Simulation summary

Compound & Symmetry & Method & Result \\
\hline
half-Heusler LiMgBi & F-43m & at 0 K, r2SCAN & largest clamped Pockels coefficient r 4.72 pm/V; largest clamped n³r over the permittivity along the field 9.97 pm/V; clamped n³r in the best direction 145.6 pm/V \\
chalcopyrite zinc germanium phosphide & - & at 0 K, r2SCAN+rVV10 & largest clamped Pockels coefficient r 2.90 pm/V; largest clamped n³r 98.9 pm/V; clamped n³r over the permittivity along the field in the best direction 8.19 pm/V \\